r2SCAN meta-GGA gives MgNbCoIr (F-43m) an imaginary part of the dielectric constant due to interband transitions at 0.5 eV of 43, an imaginary part of the dielectric constant due to interband transitions at 0.75 eV of 36, an imaginary part of the dielectric constant due to interband transitions at 1 eV of 25, an imaginary part of the dielectric constant due to interband transitions at 1.25 eV of 16, an imaginary part of the dielectric constant due to interband transitions at 1.5 eV of 20 and an imaginary part of the dielectric constant due to interband transitions at 2 eV of 23.
r2SCAN meta-GGA gives CaAg6Al6 (Immm, no. 71) an imaginary part of the dielectric constant due to interband transitions at 0.5 eV of 91, an imaginary part of the dielectric constant due to interband transitions at 0.75 eV of 73, an imaginary part of the dielectric constant due to interband transitions at 1 eV of 60, an imaginary part of the dielectric constant due to interband transitions at 1.25 eV of 41, an imaginary part of the dielectric constant due to interband transitions at 1.5 eV of 33 and an imaginary part of the dielectric constant due to interband transitions at 2 eV of 21.
r²SCAN+rVV10 predicts that LaRhSb (P63/mmc, no. 194) has an imaginary part of the dielectric constant due to interband transitions at 0.5 eV of 40, an imaginary part of the dielectric constant due to interband transitions at 0.75 eV of 34, an imaginary part of the dielectric constant due to interband transitions at 1 eV of 22, an imaginary part of the dielectric constant due to interband transitions at 1.25 eV of 15, an imaginary part of the dielectric constant due to interband transitions at 1.5 eV of 14 and an imaginary part of the dielectric constant due to interband transitions at 2 eV of 11.
r2SCAN meta-GGA gives Ca3Ag9Ga2 (Immm, no. 71) an imaginary part of the dielectric constant due to interband transitions at 3 eV of 3.4 and an imaginary part of the dielectric constant due to interband transitions at 5 eV of 4.4.
r2SCAN meta-GGA gives VCrMnRu (F-43m, no. 216) an imaginary part of the dielectric constant due to interband transitions at 3 eV of 30 and an imaginary part of the dielectric constant due to interband transitions at 5 eV of 11.
r2SCAN meta-GGA predicts that Ca2HfPt4Ge3 (P-4m2, no. 115) has an imaginary part of the dielectric constant due to interband transitions at 0.5 eV of 59, an imaginary part of the dielectric constant due to interband transitions at 0.75 eV of 36, an imaginary part of the dielectric constant due to interband transitions at 1 eV of 23, an imaginary part of the dielectric constant due to interband transitions at 1.25 eV of 17, an imaginary part of the dielectric constant due to interband transitions at 1.5 eV of 17 and an imaginary part of the dielectric constant due to interband transitions at 2 eV of 13.
r²SCAN+rVV10 gives Ba2Ni2Ge (R-3m) an imaginary part of the dielectric constant due to interband transitions at 3 eV of 7.6 and an imaginary part of the dielectric constant due to interband transitions at 5 eV of 4.4.
r2SCAN meta-GGA gives Hf4CuGa3 (Pmm2, no. 25) an imaginary part of the dielectric constant due to interband transitions at 3 eV of 9.2 and an imaginary part of the dielectric constant due to interband transitions at 5 eV of 9.5.
r2SCAN meta-GGA gives Nb7Au (P4/mmm) an imaginary part of the dielectric constant due to interband transitions at 3 eV of 17 and an imaginary part of the dielectric constant due to interband transitions at 5 eV of 14.
r²SCAN+rVV10 predicts that Ag2AuSbSe4 (I-4, no. 82) has an imaginary part of the dielectric constant due to interband transitions at 0.5 eV of 9.8, an imaginary part of the dielectric constant due to interband transitions at 0.75 eV of 16, an imaginary part of the dielectric constant due to interband transitions at 1 eV of 14, an imaginary part of the dielectric constant due to interband transitions at 1.25 eV of 7.9, an imaginary part of the dielectric constant due to interband transitions at 1.5 eV of 5.3 and an imaginary part of the dielectric constant due to interband transitions at 2 eV of 3.5.
r2SCAN meta-GGA gives Ca4RhAu (P4/mmm, no. 123) an imaginary part of the dielectric constant due to interband transitions at 0.5 eV of 22, an imaginary part of the dielectric constant due to interband transitions at 0.75 eV of 28, an imaginary part of the dielectric constant due to interband transitions at 1 eV of 31, an imaginary part of the dielectric constant due to interband transitions at 1.25 eV of 31, an imaginary part of the dielectric constant due to interband transitions at 1.5 eV of 27 and an imaginary part of the dielectric constant due to interband transitions at 2 eV of 14.
r2SCAN meta-GGA predicts that TiNbCP (P63mc, no. 186) has an imaginary part of the dielectric constant due to interband transitions at 3 eV of 15 and an imaginary part of the dielectric constant due to interband transitions at 5 eV of 10.
r2SCAN meta-GGA gives La12Ni6Sn (Im-3) an imaginary part of the dielectric constant due to interband transitions at 0.5 eV of 74, an imaginary part of the dielectric constant due to interband transitions at 0.75 eV of 56, an imaginary part of the dielectric constant due to interband transitions at 1 eV of 47, an imaginary part of the dielectric constant due to interband transitions at 1.25 eV of 35, an imaginary part of the dielectric constant due to interband transitions at 1.5 eV of 25 and an imaginary part of the dielectric constant due to interband transitions at 2 eV of 17.
r2SCAN meta-GGA gives Ca3Zn2Si4 (C2/m) an imaginary part of the dielectric constant due to interband transitions at 0.5 eV of 17, an imaginary part of the dielectric constant due to interband transitions at 0.75 eV of 19, an imaginary part of the dielectric constant due to interband transitions at 1 eV of 20, an imaginary part of the dielectric constant due to interband transitions at 1.25 eV of 12, an imaginary part of the dielectric constant due to interband transitions at 1.5 eV of 10 and an imaginary part of the dielectric constant due to interband transitions at 2 eV of 12.
r2SCAN meta-GGA gives VPt2Zn (P4/mmm, no. 123) an imaginary part of the dielectric constant due to interband transitions at 3 eV of 18 and an imaginary part of the dielectric constant due to interband transitions at 5 eV of 9.1.
r²SCAN+rVV10 predicts that La2CuSb4 (P-4m2, no. 115) has an imaginary part of the dielectric constant due to interband transitions at 0.5 eV of 32, an imaginary part of the dielectric constant due to interband transitions at 0.75 eV of 21, an imaginary part of the dielectric constant due to interband transitions at 1 eV of 22, an imaginary part of the dielectric constant due to interband transitions at 1.25 eV of 12, an imaginary part of the dielectric constant due to interband transitions at 1.5 eV of 8.1 and an imaginary part of the dielectric constant due to interband transitions at 2 eV of 9.3.
r2SCAN meta-GGA predicts that YHf3 (P63/mmc) has an imaginary part of the dielectric constant due to interband transitions at 0.5 eV of 49, an imaginary part of the dielectric constant due to interband transitions at 0.75 eV of 40, an imaginary part of the dielectric constant due to interband transitions at 1 eV of 39, an imaginary part of the dielectric constant due to interband transitions at 1.25 eV of 31, an imaginary part of the dielectric constant due to interband transitions at 1.5 eV of 27 and an imaginary part of the dielectric constant due to interband transitions at 2 eV of 24.
r2SCAN meta-GGA predicts that Pd21Sn2P6 (Fm-3m) has an imaginary part of the dielectric constant due to interband transitions at 3 eV of 11 and an imaginary part of the dielectric constant due to interband transitions at 5 eV of 7.8.
r2SCAN meta-GGA gives Pd4AgS (C2/c) an imaginary part of the dielectric constant due to interband transitions at 3 eV of 12 and an imaginary part of the dielectric constant due to interband transitions at 5 eV of 6.1.
r2SCAN meta-GGA predicts that Ti4Mn3Ru (Pmmm, no. 47) has an imaginary part of the dielectric constant due to interband transitions at 0.5 eV of 70, an imaginary part of the dielectric constant due to interband transitions at 0.75 eV of 51, an imaginary part of the dielectric constant due to interband transitions at 1 eV of 38, an imaginary part of the dielectric constant due to interband transitions at 1.25 eV of 27, an imaginary part of the dielectric constant due to interband transitions at 1.5 eV of 22 and an imaginary part of the dielectric constant due to interband transitions at 2 eV of 20.
r2SCAN meta-GGA gives Ca2Pt4AgSn3 (P-4m2) an imaginary part of the dielectric constant due to interband transitions at 0.5 eV of 72, an imaginary part of the dielectric constant due to interband transitions at 0.75 eV of 39, an imaginary part of the dielectric constant due to interband transitions at 1 eV of 23, an imaginary part of the dielectric constant due to interband transitions at 1.25 eV of 25, an imaginary part of the dielectric constant due to interband transitions at 1.5 eV of 21 and an imaginary part of the dielectric constant due to interband transitions at 2 eV of 12.
r2SCAN meta-GGA predicts that ordered YGa0.2Al0.8 (P4/mmm, no. 123) has an imaginary part of the dielectric constant due to interband transitions at 3 eV of 15 and an imaginary part of the dielectric constant due to interband transitions at 5 eV of 4.3.
r2SCAN meta-GGA predicts that CaCu4Zn8 (I4/mmm, no. 139) has an imaginary part of the dielectric constant due to interband transitions at 3 eV of 8.6 and an imaginary part of the dielectric constant due to interband transitions at 5 eV of 5.3.
r2SCAN meta-GGA predicts that La3Ru2Ga7 (Cmmm) has an imaginary part of the dielectric constant due to interband transitions at 3 eV of 14 and an imaginary part of the dielectric constant due to interband transitions at 5 eV of 8.1.